orthorhombic NdB3O6 (Pbcn, orthorhombic) by r2SCAN → frequency of the strongest Raman line above 50 cm⁻¹ 421 cm⁻¹, scattering efficiency of the strongest Raman line above 50 cm⁻¹ 10.2 10⁻⁹ per cm and steradian, scattering efficiency of all the Raman lines above 50 cm⁻¹, longitudinal ones aside 138.5 10⁻⁹ per cm and steradian, share of the strongest Raman line in the spectrum's area 7 %, highest vibration at Γ, without the longitudinal shift 1605 cm⁻¹